Formula, Symmetry, System, Functional, "Dimensionless figure of merit at 600 K, optimised over electron concentration, with the phonon thermal conductivity scaled from 300 K"
NbAu2CuTe4, P-42m, temperature: 300, "derived from AMSET without the carriers' screening of phonons (r²SCAN's bands fitted to HSE06's, with spin-orbit coupling), and from the phonons' Boltzmann equation (r²SCAN)", 0.94
VCuO4, Imma, -, "derived from AMSET without the carriers' screening of phonons (r²SCAN's bands fitted to HSE06's, with spin-orbit coupling), and from the phonons' Boltzmann equation (r²SCAN+U+rVV10)", 0.056